First-principles data

With r2SCAN, we obtain for SrSiO3 (space group P-1) an entropy of lattice vibrations at 50 K of 7.5 J/(mol K), an entropy of lattice vibrations at 100 K of 25.5 J/(mol K), an entropy of lattice vibrations at 200 K of 62.5 J/(mol K), an entropy of lattice vibrations at 298 K of 93.5 J/(mol K), an entropy of lattice vibrations at 600 K of 163.5 J/(mol K) and an entropy of lattice vibrations at 1000 K of 222.5 J/(mol K). In the lab, SrSiO3 (C2/c) shows a standard entropy of 96.6 J/(mol K) (298 K).